Q: What does r2SCAN give for Rh4PtZn2Ga (space group P4/mmm)?
A: The electric field gradient (EFG) Vzz at rhodium nuclei is 1.48 ×10²¹ V/m², the electric field gradient (EFG) Vzz at gallium nuclei is -0.62 ×10²¹ V/m², the ηQ(Ga) is 0.00, the Ga quadrupolar coupling magnitude is 2.58 MHz and the highest Ga NQR frequency is 1.29 MHz.